At the r2SCAN meta-GGA level, K2TbTmO4 (P2/m, No. 10) shows a volume of the conventional unit cell (Z = 1) of 126.2 Å³ and a volume per atom of 15.78 Å³.
According to r²SCAN+D3(BJ), Ge3As2Sb (C2/m, No. 12) has a volume of the conventional unit cell (Z = 4) of 595.9 Å³.
At the r2SCAN meta-GGA level, SrPb5Be24Hf6O42 (P31m, No. 157) shows a volume of the conventional unit cell of 733.2 Å³ and a number of atoms in the cell of 78.
At the HSE06 hybrid DFT level, zinc gallate (Cmcm, No. 63) shows a volume of the conventional unit cell (28 atoms) of 265.1 Å³.